r2SCAN meta-GGA predicts that In5La2Mg [I4/mmm] has an abs(C_Q) for Mg of 3.43 MHz and a maximum magnesium nuclear quadrupole resonance (NQR) frequency of 1.03 MHz.

r2SCAN meta-GGA gives AlAu4Y5 [P4/mmm] a Fermi-level density of states g(E_F) in the presence of SOC of 0.51 per eV per atom.

r2SCAN meta-GGA gives AuPt9Sc2 [P4/mmm] a bare Drude plasma energy of 4.73 eV, a lowest principal unscreened plasma frequency of 3.51 eV, a solar absorptance α_s (opaque) of 35 %, a daylight transmittance of a 10 nm film of 12 %, a spectral width of the hyperbolic regime of 0.00 eV and a mean ε2 over 800–2500 nm (interband only, no Drude term) of 45.

HSE06 hybrid DFT predicts that ordered Al1.75Ga0.25NP [P1] has an E_f of -0.82 eV/atom.